GFN1-xTB (tight binding) gives ScB4As5 (R3m) a unit cell volume (hexagonal axes) of 402.7 Å³ and a number of formula units Z of 3.
DFT (PBEsol) gives Al2Ta3Hf3C4 (P3m1, No. 156) a unit cell volume (Z = 1) of 167.8 Å³.
PET-OMAD-S (machine-learned potential) predicts that Al3ZnSc2 (P63/mmc, No. 194) has a volume of the unit cell of 208.3 Å³ and a number of formula units Z of 2.
r2SCAN meta-GGA gives Hg2Tl2RbCsS4 (P2, No. 3) a volume of the unit cell of 351.5 Å³, a number of formula units Z of 1 and a volume per atom of 35.15 Å³.
PET-OMat-S (machine-learned potential) gives SnO2 (tin dioxide) (P6222, No. 180) a unit cell volume of 208.3 Å³ and a number of atoms in the cell of 9.
r2SCAN meta-GGA predicts that NiAl3 (nickel trialuminide) (Cmmm, No. 65) has a cell volume V (8 atoms) of 110.4 Å³.
optB88-vdW predicts that MoSSe (P63mc) has a volume of the unit cell of 118.3 Å³ and a number of atoms in the cell of 6.
SevenNet-l3i5 (machine-learned potential) gives Cu2NiCoMoNb3 (Pmm2, No. 25) (remark: doubtful: it relaxed to a cell whose proportions differ from the given one's by over 8%) a volume of the conventional unit cell (Z = 1) of 115.7 Å³ and a volume per atom of 14.46 Å³.